ScO (No. 187)
functional: r2SCAN meta-GGA
enthalpy of formation: -2.97 eV/atom